Computed values

The point defect N_S in changchengite (BiIrS) (in the growth that favours it most) was studied in r2SCAN with HSE06 band edges, where its formation energy E_f of the defect with charge +1 for a Fermi level at the top of the valence band equals 3.20 eV, its formation energy E_f of the defect with charge 0 for a Fermi level at the top of the valence band equals 3.77 eV and its formation energy E_f of the defect with charge -1 for a Fermi level at the top of the valence band equals 4.35 eV.
GeNi2PSr (I4mm, #107) was studied in r2SCAN, where its ratio of absorption cross-section to particle volume for a small sphere suspended in water at wavelengths of 400 to 700 nm equals 25 μm²/μm³ and its ratio of absorption cross-section to particle volume for a small sphere suspended in water at wavelengths of 700 to 1350 nm equals 7.8 μm²/μm³.